GdHPo [P-6m2] / DFT (r2SCAN) / mh* (ab plane) 0.41 m_e / hole effective mass along the c axis 2.0 m_e
hexagonal tantalum diboride (10-11), 12.4 Å film / DFT (r2SCAN) / electronic DOS in a window of about ±0.2 eV centered on the Fermi energy 0.216 states/eV per atom
Sr2Lu2Cu2Se3S3 [Cm, monoclinic] / DFT (PBEsol) (remark: without LO-TO splitting) / ω_max(Γ) 287 1/cm
Sr8RhPdAu2 [P2/m, monoclinic] / DFT (r2SCAN) / elastic tensor component C44 13.2 GPa / elastic tensor component C55 15.5 GPa / elastic tensor component C66 9.0 GPa / elastic tensor component C15 -0.4 GPa / elastic tensor component C25 0.3 GPa / elastic tensor component C35 1.6 GPa
UCo2Si2 [I4/mmm, tetragonal] / DFT (r2SCAN) / mean atoms-in-molecules (AIM) basin volume for U 19.2 Å3 / mean atoms-in-molecules (AIM) basin volume for Co 13.1 Å3 / mean atoms-in-molecules (AIM) basin volume for Si 14.3 Å3
CaCuGa2Al [I-4m2, tetragonal] / DFT (r2SCAN) / dNN(Ga–Ga) 2.50 angstrom / Cu–Ga nearest-neighbor distance 2.53 angstrom / Ga–Al nearest-neighbor distance 2.53 angstrom / Ca–Ga nearest-neighbor distance 3.14 angstrom
Tc2As3 [P-1] / DFT (r2SCAN) / Tc–As nearest-neighbor distance 2.42 angstrom / dNN(As–As) 2.46 angstrom
Rh2PdZn9 [P4/mmm, tetragonal] / DFT (r2SCAN) / mean atoms-in-molecules (AIM) basin volume for Rh 17.4 Å3 / mean atoms-in-molecules (AIM) basin volume for Pd 17.5 Å3 / mean atoms-in-molecules (AIM) basin volume for Zn 12.3 Å3
K3Ce2PaSe6 [C2/m, monoclinic] / r²SCAN+rVV10 / size of the spin moment per cerium atom with spin-orbit interaction included 1.12 μB / size of the spin moment per protactinium atom with spin-orbit interaction included 1.14 μB / total spin moment (SOC included) 3.88 μB per formula unit
Au3In2Bi [Cmcm, orthorhombic] / DFT (r2SCAN) / calculated band gap Eg 0.00 eV
Mn5Pt [Pmmm, orthorhombic] / TASK / calculated band gap Eg 0.00 eV
SrTbCuTe3 [Cmcm, orthorhombic] / r²SCAN+rVV10 / hole effective mass along the c axis 0.44 m_e / hole effective mass along the a axis 0.46 m_e / mh* along b 1.1 m_e